Computed values

Q: What does HSE06 give for tetragonal IrCsO4 (space group I41/a)?
A: The largest unsigned sphere-projected magnetic moment among iridium sites is 0.59 Bohr magnetons and the largest unsigned sphere-projected magnetic moment among oxygen sites is 0.24 Bohr magnetons.